TeSO5 [P-1] | r²SCAN+rVV10 | B0 46 GPa
Hf3Mn2Ga6 [Pmmn] | DFT-r2SCAN | largest on-site spin moment (sphere-integrated) 3.32 μ_B | min E(other magnetic orders) − min E(altermagnetic orders) -45 meV per magnetic atom
Rb2NaAlO3 [C2/m] | DFT-r2SCAN | 4p orbital population per Rb atom (occupied states) 5.9 | VBM-referenced center of mass of the occupied Rb 4p partial DOS -10.07 eV | 3p orbital population per Al atom (occupied states) 0.8 | VBM-referenced center of mass of the occupied Al 3p partial DOS -2.40 eV | 2p orbital population per O atom (occupied states) 5.3 | VBM-referenced center of mass of the occupied O 2p partial DOS -1.40 eV
Cu2ZrSeS2 [C2/m] | DFT-HSE06 | computed Eg (direct) 1.54 eV | computed band gap including spin-orbit coupling 1.23 eV
TlMnFe2Cl8 [P1] | r²SCAN+U+rVV10 shifted to the HSE06 gap | computed absorption threshold measured from the band-gap energy 0.20 eV | photon energy at which the direct absorption coefficient reaches 10 μm⁻¹ 2.75 eV | direct absorption coefficient at 589 nm 0.00 per μm | photovoltaic efficiency limit of a 0.5 μm film from direct optical transitions 16.0 %
a-Si0.63Al0.32Ca0.05Ox | r²SCAN+rVV10 (remark: a learned potential made the glass) | mass density ρm 2.381 g cm⁻³ | elastic modulus 73.823 GPa | mean cation coordination number 4.124 | average bond length 1.729 Å | formation energy relative to the pure elements -3.034 eV/atom
HfNb2Mo [Immm], (0 1 1)-oriented surface | DFT-r2SCAN | surface formation energy 2.41 J m-2
FrEuMo2O8 [P-3m1] | r²SCAN+U | magnitude of ms(Eu) with SOC 5.88 μ_B | total spin magnetic moment with spin-orbit coupling 5.97 μB per formula unit
RhPdAs [P4/nmm] | DFT-HSE06 | lowest zone-centre optic mode frequency (negative when imaginary) 56.96 1/cm
LaPrNd2O4Se3 [Amm2] | DFT-r2SCAN | electron DOS mass mde 0.70 m0 | Nc at room temperature 1.5e+19 cm^-3 | energy difference between the first and second conduction bands 1.40 eV | effective mass of holes 0.56 m0 | valence-band density-of-states effective mass 2.0 m0 | hole effective density of states (Nv) at room temperature 6.9e+19 cm^-3
YCu2As2O4Te2 [C2/m] | DFT-r2SCAN | real part of the relative permittivity at 633 nm 13 | imaginary part of the dielectric function at 633 nm 4.2
Zn6VO4(PO4)3 [P1], conduction-band electrons | r²SCAN with spin–orbit coupling (remark: The electrons are so heavy that they may hop rather than move in bands, which the calculation assumes) | thermopower at 600 K for a doping level of 1e+18 cm⁻³ -762 μV K⁻¹ | thermopower at 600 K for a doping level of 1e+19 cm⁻³ -564 μV K⁻¹ | thermopower at 600 K for a doping level of 1e+20 cm⁻³ -365 μV K⁻¹ | thermopower at 600 K for a doping level of 1e+21 cm⁻³ -160 μV K⁻¹
Pd2Se3 [C2/m] | DFT-r2SCAN | ε2^inter(3 eV) 12 | ε2^inter(5 eV) 3.2
BiSbTeSe2 [R3m] | r²SCANh | formation energy from the elements -0.30 eV/atom
Ba2NiCl6 [P2_1/c] | r²SCAN+U+rVV10 | energy above the convex hull 11 meV/atom | mass per unit volume 3.83 g cm⁻³
V12C7 [R3m], spin-unpolarized | DFT-r2SCAN | average volume per atom 10.4 Å³/atom